DFT results

Calculations on Ga1 Ir2 Nb2 Sb1 [I-42d, #122] with r2SCAN yield a mean on-site force constant Φ<sub>ii</sub> of Nb of 240 N/m, a mean on-site force constant Φ<sub>ii</sub> of Ir of 257 N/m, a mean on-site force constant Φ<sub>ii</sub> of Ga of 130 N/m and a mean on-site force constant Φ<sub>ii</sub> of Sb of 223 N/m.